With r2SCAN meta-GGA, we obtain for Ga1 Nd3 Ni1 S7 in P6$_{3}$ a molecular-field ordering temperature without the contribution of the 4f moments of 98 K, a θ$_{CW}$ without 4f moments of -98 K, a width of the magnon spectrum of 25 meV and a maximum magnon velocity v$_{max}$ of 12 km s⁻¹.
Calculations on BaNd2CoO5 in Immm with r2SCAN meta-GGA yield a molecular-field ordering temperature without the contribution of the 4f moments of 289 K, a θ$_{CW}$ without 4f moments of -284 K, a width of the magnon spectrum of 52 meV, a maximum magnon velocity v$_{max}$ of 30 km s⁻¹ and a slowest spin-wave velocity v$_{sw}$ of 0.72 km s⁻¹.